{"compound": "ordered MgMnSi0.25Ge0.75", "space_group": "I4mm", "method": "PBEsol", "unit-cell volume [Å³]": 374.3, "number of atoms in the cell": 24}
{"compound": "WNi3Ga2", "space_group": "P4/mmm", "method": "HSE06", "unit cell volume (Z = 1) [Å³]": 73.56}